First-principles data

Formula	Symmetry	System	Theory	εs (AMSET input)	Effective polar optical phonon energy ħω_po [meV]
alpha-Zn3P2	P42/nmc	temperature: 900, bands: hse06, carriers: holes, doping: 19	phonons at Γ and the response to a field (r2SCAN)	43.9	18
MgGeAs2	I-42d	-	phonons at Γ and the response to a field (r2SCAN+rVV10)	12.0	37
SbAsTe3	Pnma	-	phonons at Γ and the response to a field (r2SCAN+rVV10)	84.6	15
Zn2TaN3	Cmc21	-	phonons at Γ and the response to a field (r2SCAN)	12.1	69